Simulation summary

According to DFT-HSE06, Y$_{3}$AuCu$_{2}$ (P4/mmm, no. 123) has a unit cell volume of 132.0 Å³, a number of atoms in the cell of 6 and a volume per atom of 21.99 Å³. According to DFT-PBE, NaBiO$_{3}$ (R3c, no. 161) has a unit cell volume (hexagonal axes, 30 atoms) of 416.4 Å³. At the DFT (LDA) level, Zn$_{2}$Ga$_{3}$AlIn$_{2}$ (Immm, no. 71) shows a unit cell volume of 289.7 Å³ and a number of formula units Z of 2. At the PBE+U level, Cd$_{2}$FeNiO$_{5}$ (Ima2, no. 46) shows a unit cell volume of 445.3 Å³, a number of atoms in the cell of 36 and a volume per atom of 12.37 Å³. According to r2SCAN+rVV10, Ba$_{7}$Ta$_{6}$O$_{21}$ (P6$_{3}$/mmc, no. 194) has a unit cell volume of 967.0 Å³ and a number of formula units Z of 2. According to DFT-r2SCAN, Ba2CuZn3 (Fmmm) has a unit cell volume (48 atoms) of 1311 Å³ and a volume per atom of 27.32 Å³. According to DFT-r2SCAN, NaCaLuZn$_{3}$O$_{6}$ (P2$_{1}$2$_{1}$2$_{1}$, no. 19) has a unit cell volume (Z = 4) of 552.0 Å³. At the DFT-r2SCAN level, LaCuC$_{2}$ (Cmcm, no. 63) shows a unit cell volume (Z = 4) of 225.0 Å³. According to DFT-PBE, Sr4Bi2O (I4/mmm) has a unit cell volume (Z = 2) of 452.2 Å³. According to optB88-vdW+U, HfTaNbTiO8 (Cmm2) has a unit cell volume of 292.3 Å³, a number of formula units Z of 2 and a volume per atom of 12.18 Å³. At the DFT-r2SCAN level, Pd$_{5}$Ge$_{4}$ (R$\bar{3}$, no. 148) shows a unit cell volume (hexagonal axes) of 1277 Å³ and a number of formula units Z of 9. At the vdW-DF2 level, Ba$_{2}$LaAg$_{3}$O$_{7}$ (Pmmm, no. 47) shows a unit cell volume of 229.8 Å³, a number of formula units Z of 1 and a volume per atom of 17.68 Å³.